DFT results

La3Fe2CrO9 (space group I2_12_12_1) / r2SCAN+U / unit-cell volume (60 atoms): 722.4 Å³ / volume per atom: 12.04 Å³
Lu5Ge3 (space group P6_3/mcm) / r2SCAN / unit-cell volume: 369.9 Å³ / number of formula units Z: 2
V5Cr (space group Cmmm) / HSEsol (remark: doubtful: it relaxed to a cell whose proportions differ from the given one's by over 8%) / unit-cell volume (Z = 2): 148.6 Å³ / volume per atom: 12.38 Å³
Cs3IrSn12 (space group Fm-3) / r2SCAN+rVV10 / unit-cell volume: 2505 Å³ / number of formula units Z: 4 / volume per atom: 39.14 Å³
TlInSe (space group P31m) / r2SCAN+rVV10 / unit-cell volume: 261.4 Å³ / number of atoms in the cell: 9
alpha-Fe / r2SCAN / unit-cell volume (2 atoms): 23.54 Å³ / volume per atom: 11.77 Å³
Si3Ge5 (space group P-43m) / r2SCAN / unit-cell volume: 173.4 Å³ / number of atoms in the cell: 8 / volume per atom: 21.67 Å³
AgAl (space group P42/mmc) / r2SCAN / unit-cell volume: 131.2 Å³ / number of formula units Z: 4
MgPd2As (space group Fm-3m) / PET-OMAD-S (machine-learned potential) / unit-cell volume: 246.3 Å³ / number of atoms in the cell: 16 / volume per atom: 15.39 Å³
NaCuSe (space group P4/nmm) / r2SCAN / unit-cell volume: 112.7 Å³ / number of formula units Z: 2
NdAu2Ge2 (space group I4/mmm) / PBEsol / unit-cell volume (10 atoms): 199.7 Å³ / volume per atom: 19.97 Å³
BaTaNbO6 (space group P3) / r2SCANh / unit-cell volume: 140.3 Å³ / number of atoms in the cell: 9 / volume per atom: 15.59 Å³